{"formula": "ErB2C2", "sg": "P4/mbm", "xc": "DFT-r2SCAN", "heat capacity at 50 K and constant volume [J/(mol K)]": 11.5, "heat capacity at 100 K and constant volume [J/(mol K)]": 26.5, "heat capacity at 200 K and constant volume [J/(mol K)]": 51.5, "heat capacity at 298 K and constant volume [J/(mol K)]": 71.0, "heat capacity at 600 K and constant volume [J/(mol K)]": 102.0, "heat capacity at 1000 K and constant volume [J/(mol K)]": 115.0}
{"formula": "SrRu2O8 (strontium ruthenium oxide)", "sg": "R-3, rhombohedral", "xc": "DFT-r2SCAN", "heat capacity at 50 K and constant volume [J/(mol K)]": 68, "heat capacity at 100 K and constant volume [J/(mol K)]": 132, "heat capacity at 200 K and constant volume [J/(mol K)]": 186, "heat capacity at 298 K and constant volume [J/(mol K)]": 213, "heat capacity at 600 K and constant volume [J/(mol K)]": 252, "heat capacity at 1000 K and constant volume [J/(mol K)]": 265}
{"formula": "BaYCuTe2Se", "sg": "Cmcm, orthorhombic", "xc": "r2SCAN+rVV10", "heat capacity at 50 K and constant volume [J/(mol K)]": 72.6, "heat capacity at 100 K and constant volume [J/(mol K)]": 120.0, "heat capacity at 200 K and constant volume [J/(mol K)]": 141.0, "heat capacity at 298 K and constant volume [J/(mol K)]": 145.8, "heat capacity at 600 K and constant volume [J/(mol K)]": 148.8, "heat capacity at 1000 K and constant volume [J/(mol K)]": 149.4}
{"formula": "yttrium nickel borocarbide (YNi2B2C)", "sg": "I4/mmm, tetragonal", "xc": "DFT-r2SCAN", "heat capacity at 50 K and constant volume [J/(mol K)]": 15.0, "heat capacity at 100 K and constant volume [J/(mol K)]": 47.4, "heat capacity at 200 K and constant volume [J/(mol K)]": 91.2, "heat capacity at 298 K and constant volume [J/(mol K)]": 112.8, "heat capacity at 600 K and constant volume [J/(mol K)]": 136.2, "heat capacity at 1000 K and constant volume [J/(mol K)]": 144.6}
{"formula": "chalcopyrite CuAlSe2", "sg": "I-42d", "xc": "DFT-r2SCAN", "heat capacity at 50 K and constant volume [J/(mol K)]": 30.4, "heat capacity at 100 K and constant volume [J/(mol K)]": 59.2, "heat capacity at 200 K and constant volume [J/(mol K)]": 83.6, "heat capacity at 298 K and constant volume [J/(mol K)]": 91.6, "heat capacity at 600 K and constant volume [J/(mol K)]": 97.6, "heat capacity at 1000 K and constant volume [J/(mol K)]": 98.8}
{"formula": "BaSr3Sb2O", "sg": "I4mm, tetragonal", "xc": "r2SCAN+rVV10", "heat capacity at 50 K and constant volume [J/(mol K)]": 80.5, "heat capacity at 100 K and constant volume [J/(mol K)]": 131.6, "heat capacity at 200 K and constant volume [J/(mol K)]": 159.6, "heat capacity at 298 K and constant volume [J/(mol K)]": 167.3, "heat capacity at 600 K and constant volume [J/(mol K)]": 172.9, "heat capacity at 1000 K and constant volume [J/(mol K)]": 173.6}
{"formula": "Nd2As4O9", "sg": "P-1, triclinic", "xc": "DFT-r2SCAN", "heat capacity at 50 K and constant volume [J/(mol K)]": 66, "heat capacity at 100 K and constant volume [J/(mol K)]": 146, "heat capacity at 200 K and constant volume [J/(mol K)]": 242, "heat capacity at 298 K and constant volume [J/(mol K)]": 292, "heat capacity at 600 K and constant volume [J/(mol K)]": 348, "heat capacity at 1000 K and constant volume [J/(mol K)]": 364}
{"formula": "Lu3Ni6Si2 (lutetium nickel silicide)", "sg": "Im-3m, cubic", "xc": "DFT-r2SCAN", "heat capacity at 50 K and constant volume [J/(mol K)]": 67, "heat capacity at 100 K and constant volume [J/(mol K)]": 162, "heat capacity at 200 K and constant volume [J/(mol K)]": 233, "heat capacity at 298 K and constant volume [J/(mol K)]": 254, "heat capacity at 600 K and constant volume [J/(mol K)]": 270, "heat capacity at 1000 K and constant volume [J/(mol K)]": 273}
{"formula": "KAsOF4", "sg": "P2_1/c, monoclinic", "xc": "DFT-r2SCAN", "heat capacity at 50 K and constant volume [J/(mol K)]": 35.7, "heat capacity at 100 K and constant volume [J/(mol K)]": 67.2, "heat capacity at 200 K and constant volume [J/(mol K)]": 110.6, "heat capacity at 298 K and constant volume [J/(mol K)]": 135.8, "heat capacity at 600 K and constant volume [J/(mol K)]": 162.4, "heat capacity at 1000 K and constant volume [J/(mol K)]": 170.1}
{"formula": "Mn5SnO12 (manganese tin oxide)", "sg": "C2/m, monoclinic", "xc": "r2SCAN+U+rVV10", "heat capacity at 50 K and constant volume [J/(mol K)]": 29, "heat capacity at 100 K and constant volume [J/(mol K)]": 83, "heat capacity at 200 K and constant volume [J/(mol K)]": 220, "heat capacity at 298 K and constant volume [J/(mol K)]": 311, "heat capacity at 600 K and constant volume [J/(mol K)]": 407, "heat capacity at 1000 K and constant volume [J/(mol K)]": 434}
{"formula": "stannite copper magnesium tin selenide (Cu2MgSnSe4)", "xc": "DFT-r2SCAN", "heat capacity at 50 K and constant volume [J/(mol K)]": 72.8, "heat capacity at 100 K and constant volume [J/(mol K)]": 135.2, "heat capacity at 200 K and constant volume [J/(mol K)]": 178.4, "heat capacity at 298 K and constant volume [J/(mol K)]": 189.6, "heat capacity at 600 K and constant volume [J/(mol K)]": 196.8, "heat capacity at 1000 K and constant volume [J/(mol K)]": 198.4}
{"formula": "GeV4S8", "sg": "F-43m", "xc": "DFT-r2SCAN", "heat capacity at 50 K and constant volume [J/(mol K)]": 42, "heat capacity at 100 K and constant volume [J/(mol K)]": 136, "heat capacity at 200 K and constant volume [J/(mol K)]": 246, "heat capacity at 298 K and constant volume [J/(mol K)]": 285, "heat capacity at 600 K and constant volume [J/(mol K)]": 313, "heat capacity at 1000 K and constant volume [J/(mol K)]": 320}
{"formula": "BeCdSn2As4 (beryllium cadmium tin arsenide)", "sg": "I-42m, tetragonal", "xc": "r2SCAN+rVV10", "heat capacity at 50 K and constant volume [J/(mol K)]": 63.2, "heat capacity at 100 K and constant volume [J/(mol K)]": 120.0, "heat capacity at 200 K and constant volume [J/(mol K)]": 166.4, "heat capacity at 298 K and constant volume [J/(mol K)]": 182.4, "heat capacity at 600 K and constant volume [J/(mol K)]": 194.4, "heat capacity at 1000 K and constant volume [J/(mol K)]": 197.6}
{"formula": "Ba2ScIrO6 (barium scandium iridium oxide)", "sg": "Fm-3m, cubic", "xc": "DFT-r2SCAN", "heat capacity at 50 K and constant volume [J/(mol K)]": 37, "heat capacity at 100 K and constant volume [J/(mol K)]": 95, "heat capacity at 200 K and constant volume [J/(mol K)]": 170, "heat capacity at 298 K and constant volume [J/(mol K)]": 205, "heat capacity at 600 K and constant volume [J/(mol K)]": 236, "heat capacity at 1000 K and constant volume [J/(mol K)]": 244}
{"formula": "YRh2Ge2 (yttrium rhodium germanide)", "sg": "I4/mmm, tetragonal", "xc": "DFT-r2SCAN", "heat capacity at 50 K and constant volume [J/(mol K)]": 33.5, "heat capacity at 100 K and constant volume [J/(mol K)]": 78.0, "heat capacity at 200 K and constant volume [J/(mol K)]": 109.0, "heat capacity at 298 K and constant volume [J/(mol K)]": 117.0, "heat capacity at 600 K and constant volume [J/(mol K)]": 123.0, "heat capacity at 1000 K and constant volume [J/(mol K)]": 124.0}
{"formula": "SrP3", "sg": "C2/m", "xc": "DFT-r2SCAN", "heat capacity at 50 K and constant volume [J/(mol K)]": 22.4, "heat capacity at 100 K and constant volume [J/(mol K)]": 48.8, "heat capacity at 200 K and constant volume [J/(mol K)]": 77.2, "heat capacity at 298 K and constant volume [J/(mol K)]": 88.0, "heat capacity at 600 K and constant volume [J/(mol K)]": 96.4, "heat capacity at 1000 K and constant volume [J/(mol K)]": 98.4}
{"formula": "BaCuTeO6", "sg": "P312, trigonal", "xc": "DFT-r2SCAN", "heat capacity at 50 K and constant volume [J/(mol K)]": 33.3, "heat capacity at 100 K and constant volume [J/(mol K)]": 74.7, "heat capacity at 200 K and constant volume [J/(mol K)]": 135.9, "heat capacity at 298 K and constant volume [J/(mol K)]": 171.0, "heat capacity at 600 K and constant volume [J/(mol K)]": 207.9, "heat capacity at 1000 K and constant volume [J/(mol K)]": 217.8}
{"formula": "Na2Zn(SO4)2·4H2O", "sg": "P2_1/c, monoclinic", "xc": "DFT-r2SCAN", "heat capacity at 50 K and constant volume [J/(mol K)]": 68, "heat capacity at 100 K and constant volume [J/(mol K)]": 162, "heat capacity at 200 K and constant volume [J/(mol K)]": 275, "heat capacity at 298 K and constant volume [J/(mol K)]": 350, "heat capacity at 600 K and constant volume [J/(mol K)]": 468, "heat capacity at 1000 K and constant volume [J/(mol K)]": 530}
{"formula": "Rb2MnO3 (rubidium manganese oxide)", "sg": "Cmcm, orthorhombic", "xc": "r2SCAN+U", "heat capacity at 50 K and constant volume [J/(mol K)]": 40.2, "heat capacity at 100 K and constant volume [J/(mol K)]": 73.8, "heat capacity at 200 K and constant volume [J/(mol K)]": 107.4, "heat capacity at 298 K and constant volume [J/(mol K)]": 124.8, "heat capacity at 600 K and constant volume [J/(mol K)]": 142.2, "heat capacity at 1000 K and constant volume [J/(mol K)]": 147.0}
{"formula": "Ba3Si2P4", "sg": "C2/c, monoclinic", "xc": "r2SCAN+rVV10", "heat capacity at 50 K and constant volume [J/(mol K)]": 67.5, "heat capacity at 100 K and constant volume [J/(mol K)]": 126.0, "heat capacity at 200 K and constant volume [J/(mol K)]": 181.8, "heat capacity at 298 K and constant volume [J/(mol K)]": 202.5, "heat capacity at 600 K and constant volume [J/(mol K)]": 218.7, "heat capacity at 1000 K and constant volume [J/(mol K)]": 222.3}
{"formula": "GaSbO4", "sg": "I41md", "xc": "DFT-r2SCAN", "heat capacity at 50 K and constant volume [J/(mol K)]": 9.6, "heat capacity at 100 K and constant volume [J/(mol K)]": 37.2, "heat capacity at 200 K and constant volume [J/(mol K)]": 81.0, "heat capacity at 298 K and constant volume [J/(mol K)]": 107.4, "heat capacity at 600 K and constant volume [J/(mol K)]": 136.2, "heat capacity at 1000 K and constant volume [J/(mol K)]": 144.6}
{"formula": "BiMgO2F", "sg": "P4mm, tetragonal", "xc": "r2SCAN+rVV10", "heat capacity at 50 K and constant volume [J/(mol K)]": 21.5, "heat capacity at 100 K and constant volume [J/(mol K)]": 46.0, "heat capacity at 200 K and constant volume [J/(mol K)]": 81.5, "heat capacity at 298 K and constant volume [J/(mol K)]": 100.0, "heat capacity at 600 K and constant volume [J/(mol K)]": 117.5, "heat capacity at 1000 K and constant volume [J/(mol K)]": 122.0}
{"formula": "A-site-ordered perovskite NdCu3Fe4O12", "xc": "r2SCAN+U", "heat capacity at 50 K and constant volume [J/(mol K)]": 38, "heat capacity at 100 K and constant volume [J/(mol K)]": 134, "heat capacity at 200 K and constant volume [J/(mol K)]": 296, "heat capacity at 298 K and constant volume [J/(mol K)]": 380, "heat capacity at 600 K and constant volume [J/(mol K)]": 464, "heat capacity at 1000 K and constant volume [J/(mol K)]": 486}
{"formula": "SrIn2As2 (strontium indium arsenide)", "sg": "P6_3/mmc, hexagonal", "xc": "r2SCAN+rVV10", "heat capacity at 50 K and constant volume [J/(mol K)]": 51.0, "heat capacity at 100 K and constant volume [J/(mol K)]": 92.5, "heat capacity at 200 K and constant volume [J/(mol K)]": 115.0, "heat capacity at 298 K and constant volume [J/(mol K)]": 120.0, "heat capacity at 600 K and constant volume [J/(mol K)]": 123.5, "heat capacity at 1000 K and constant volume [J/(mol K)]": 124.5}